When Ge2 Sb1 Sc1 Se5 [P3m1, #156] is calculated with rVV10, the lowest optical phonon at the zone centre (negative if imaginary) is 30.42 cm⁻¹.
When intermetallic BaHgIn₃ [I4̄m2, #119] is calculated with PBEsol, the lowest optical phonon at the zone centre (negative if imaginary) is 22.30 cm⁻¹.